Calculated properties

Task: estimate the r2SCAN+rVV10 with HSE06 band edges result for the 2D heterostructure PbBi2Te4/Bi2Te3 (remark: this method failed a lab check: barrier for holes).
Answer: VBO (Bi2Te3 relative to PbBi2Te4) -0.039 eV